Calculated properties

Compound, Space group, Case, Theory, Remark, Result
KAsClF₃, "P1̄, no. 2", -, DFT (r2SCAN), -, electron mass (at 9° from a) 2.8 m_e; electron mass (at 11° from the normal to the ac plane) 12 m_e; electron mass (at 10° from c) 31 m_e
SrZrPd2, P4/mmm, -, DFT (r2SCAN), -, mean Bader charge (Sr) 1.27 e; mean Bader charge (Zr) 1.66 e; mean Bader charge (Pd) -1.46 e
CrIn₂F₆, "P1̄, no. 2", temp. 300 K, r²SCAN+U, -, lattice thermal conductivity (a) 1.5 W/(m K); lattice thermal conductivity (b) 1.4 W/(m K); lattice thermal conductivity (c) 1.8 W/(m K)
triiron aluminide (Fe₃Al), "P4/mmm, no. 123", -, DFT (r2SCAN), -, interband ε2 (0.5 eV) 64; interband ε2 (0.75 eV) 61; interband ε2 (1 eV) 31; interband ε2 (1.25 eV) 22; interband ε2 (1.5 eV) 18; interband ε2 (2 eV) 18
alpha-sodium monouranate, -, "(100) surface, 8.5 Å thick film", r²SCAN+D3(BJ), -, surface ionization energy 6.0 eV
C14 Laves phase Na₂K, -, -, DFT (r2SCAN), "metallic, and in good metals electrons carry most of the heat", electronic thermal conductivity by Wiedemann Franz at 300 K 72 W/(m K); bulk over shear modulus 2.59; longitudinal sound speed 3.00 km/s; transverse sound speed 1.52 km/s; mean sound speed 1.70 km/s; Debye temperature 138 K; minimum lattice thermal conductivity 0.25 W/(m K)
CoZr₄C₂, "Cmcm, no. 63", -, DFT (r2SCAN), -, mean Bader charge (Zr) 1.56 e; mean Bader charge (Co) -1.98 e; mean Bader charge (C) -2.13 e
CoSnAs, Pmn21, -, DFT (r2SCAN), -, net magnetic moment 0.0 μB/atom